Computed values

| compound | symmetry | theory | bulk modulus B [GPa] |
|---|---|---|---|
| Ca2LaAl9 | R-3m | PET-OMat-S (machine-learned potential) | 65 |